Computed values

formula & symmetry & theory & DOS(E$_{F}$) [per eV per atom] \\
\hline
LiAcPt2Sn2 & P-3m1 & DFT (r2SCAN) & 0.52 \\
SrReO$_{2}$N & #51 & DFT (r2SCAN) & 0.24 \\
Hf$_{6}$NbBi$_{2}$ & #189 & DFT (r2SCAN) & 0.78 \\
PuAl3 & Pm-3m & DFT (r2SCAN) & 0.80 \\